{"compound": "Mo3GaSe3", "space_group": "#176", "system": "aluminum dopant on a gallium site, 1 in 4", "method": "DFT (LDA)", "calculated energy gap between occupied and unoccupied states [eV]": 0.000}
{"compound": "α-MoTe2", "system": "calcium dopant on a molybdenum site, 1 in 8", "method": "rev-vdW-DF2", "calculated energy gap between occupied and unoccupied states [eV]": 0.000}
{"compound": "sulphotsumoite (Bi3Te2S)", "system": "vanadium dopant on a bismuth site (next to 3 S), 1 in 18", "method": "BEEF-vdW", "remark": "doubtful: the moment doesn't fit the electron count, so bands are partly filled on this k-mesh", "calculated energy gap between occupied and unoccupied states [eV]": 0.000}
{"compound": "CdAlBiTe", "space_group": "#160", "system": "selenium dopant on a tellurium site, 1 in 7", "method": "vdW-DF2", "calculated energy gap between occupied and unoccupied states [eV]": 0.000}
{"compound": "Hg3AsS4Cl", "space_group": "#186", "system": "oxygen dopant on a chlorine site, 1 in 4", "method": "DFT (LDA)", "calculated energy gap between occupied and unoccupied states [eV]": 0.126}
{"compound": "Cd2Zn2Se3Te", "space_group": "R3m", "system": "In substituting for Cd (site 1 of 2), 1 in 8", "method": "DFT (LDA)", "calculated energy gap between occupied and unoccupied states [eV]": 0.000}
{"compound": "Rb6AlSb3", "space_group": "#11", "method": "DFT (LDA)", "calculated energy gap between occupied and unoccupied states [eV]": 0.154}
{"compound": "Ga8TeSe5S2", "space_group": "Pm", "system": "Pb substituting for Ga (site 1 of 8), 1 in 32", "method": "rVV10", "calculated energy gap between occupied and unoccupied states [eV]": 0.000}
{"compound": "LiScAs2O7", "space_group": "#5", "system": "neutral hydrogen in an interstitial position, 33-atom cell", "method": "ωB97X", "calculated energy gap between occupied and unoccupied states [eV]": 6.843, "cell spin magnetic moment [μ_B]": 1, "maximum local spin moment [μ_B]": 0.282}
{"compound": "SrSnO3", "space_group": "Imma", "system": "Ag substituting for Sn, 12.5% Ag", "method": "r2SCAN0", "calculated energy gap between occupied and unoccupied states [eV]": 2.317, "cell spin magnetic moment [μ_B]": 1, "maximum local spin moment [μ_B]": 0.368}
{"compound": "ordered In0.75Al0.25As0.5Sb0.5", "space_group": "#160", "system": "magnesium dopant on an indium site (next to 4 Sb), 8.33% Mg", "method": "DFT-HSE06", "calculated energy gap between occupied and unoccupied states [eV]": 0.000}
{"compound": "YO", "space_group": "R-3m", "system": "neutral O vacancy, 28-atom cell", "method": "DFT-HSE06", "calculated energy gap between occupied and unoccupied states [eV]": 0.027}
{"compound": "Ga5AlPSb5", "space_group": "#1", "system": "selenium dopant on an antimony site (site 5 of 5), 1 in 10", "method": "DFT-r2SCAN", "calculated energy gap between occupied and unoccupied states [eV]": 0.000}
{"compound": "BaAlSiF", "space_group": "#129", "system": "neutral silicon vacancy, 32-atom cell", "method": "DFT-PBEsol", "remark": "doubtful: the moment doesn't fit the electron count, so bands are partly filled on this k-mesh", "calculated energy gap between occupied and unoccupied states [eV]": 0.000}